[r²SCAN] NbFe (space group Pm-3m): magnetisation μ0M = 0.44 T, spin polarization at EF = 49 %
[r2SCAN+U] W₂CoLa₂Sr₂O₁₂ (space group R3̄m): magnetisation μ0M = 0.14 T
[r2SCAN+rVV10] Cs₃Sb₂ (space group C2/c): magnetisation μ0M = 0.048 T, spin polarization at EF = -99 %
[r²SCAN] TcNa₃O₄ (space group P2/c): magnetisation μ0M = 0.25 T
[r²SCAN] SrNi2Cu (space group R-3m): magnetisation μ0M = 0.046 T, spin polarization at EF = -37 %
[r2SCAN+U] SrV₂P₄O₁₄ (space group P1̄): magnetisation μ0M = 0.18 T
[r²SCAN] PdNi₈Ca₃ (space group R3̄m): magnetisation μ0M = 0.21 T, spin polarization at EF = -50 %
[r2SCAN+U] CrMn₁₅O₃₂ (space group C2/m): magnetisation μ0M = 1.04 T
[r2SCAN+U] Mo₂PuNaO₈ (space group I4̄): magnetisation μ0M = 0.37 T
[r2SCAN+U+rVV10] Sn₂MnRbCl₈ (space group P1̄): magnetisation μ0M = 0.14 T
[r²SCAN] Pt₃MnTi₂ (space group P4/mmm): magnetisation μ0M = 0.17 T, spin polarization at EF = 12 %
[r2SCAN+U] HgMnF6 (space group R-3): magnetisation μ0M = 0.33 T
[r2SCAN+rVV10] C₁₈H₂₈CoN₁₄O₂S₂ (space group P1̄): magnetisation μ0M = 0.056 T
[r2SCAN+U] FeMn₂O₄ (space group C2/m): magnetisation μ0M = 0.61 T, spin polarization at EF = 100 % [expt.: FeMn2O4 (spinel): saturation moment per atom 0.221 μB]
[r2SCAN+U] Am₆NpO₁₂ (space group R3̄): magnetisation μ0M = 1.50 T, spin polarization at EF = 100 %
[r²SCAN] Pu3Pb (space group Pm-3m): magnetisation μ0M = 1.89 T, spin polarization at EF = 83 %
[r²SCAN] Co₈VZr₃ (space group R3m): magnetisation μ0M = 0.78 T, spin polarization at EF = -11 %
[r²SCAN] PuAuBi₂O₈ (space group P1̄): magnetisation μ0M = 0.066 T
[r²SCAN] Ga₄Ba₃ (space group Immm): magnetisation μ0M = 0.015 T, spin polarization at EF = 9 %
[r²SCAN] RuMgLa₂Sr₂O₈ (space group P4/mmm): magnetisation μ0M = 0.010 T, spin polarization at EF = -50 %
[r2SCAN+U] CrCoGeO₆ (space group P4₂nm): magnetisation μ0M = 0.14 T, spin polarization at EF = 100 %
[r²SCAN] Al₂AuPdTi₂ (space group P6̄m2): magnetisation μ0M = 0.23 T, spin polarization at EF = 4 %
[r2SCAN+rVV10] NpCeKS₄ (space group Imma): magnetisation μ0M = 0.22 T, spin polarization at EF = 100 %
[r2SCAN+U] Mn₂Rb₃O₈ (space group R3̄m): magnetisation μ0M = 0.052 T, spin polarization at EF = 100 %
[r2SCAN+rVV10] IrCuCsBr₆ (space group C2): magnetisation μ0M = 0.039 T